First-principles data

crystal; space group; theory; magnetic moment per formula unit [μB]
tetragonal LaAu2O4; I4_1/a; r2SCAN; 0.00
orthorhombic GaTa3O9; Pmc2_1; r²SCANh; 0.00